[HSE] KNa2Mg2F7 (space group I4/mmm): computed least direct gap = 8.71 eV
[r²SCAN] Zn2SiS4 (space group I-42m): energy above hull = 5 meV/atom, cohesive energy = 3.66 eV/atom, density = 3.29 g/cm³
[r2SCAN+U] K2NiO2 (space group I4/mmm): density = 2.85 g/cm³, energy above competing phases = -27 meV/atom
[HSEsol] triclinic Ba12Zn11Zr2SnS28 (space group P1): net magnetic moment = 0.00 μB per atom
[r²SCAN] Sr/GaN(0001): interface energy = 0.54 J/m²
[r²SCAN] Na3Ce2NpS6 (space group C2/m): mean Bader charge (Na) = 0.87 e, mean Bader charge (Ce) = 1.86 e, mean Bader charge (Np) = 1.90 e, mean Bader charge (S) = -1.37 e
[vdW-DF2] tetragonal LaCuIrP2 (space group I-4m2) (remark: doubtful: it relaxed to a cell whose proportions differ from the given one's by over 8%): computed band gap = 0.00 eV
[HSE] monoclinic IGZO (InGaZnO4) (space group P2/m), Hf_In–F_i center, an ordered alloy (remark: Hf_In–F_i(+2) can rearrange into a lower defect; Hf_In–F_i can rearrange into a lower defect; shallow levels aren't counted): highest stable charge = 2 e